| compound | symmetry | system | functional | outer atoms move out from slab middle (Ni) [Å] | outer atoms move out from slab middle (Co) [Å] |
|---|---|---|---|---|---|
| Y2Co3Ni | R-3m | (01-12) surface, ending in half a plane of CoNi over Y | r²SCAN | -0.34 | -0.32 |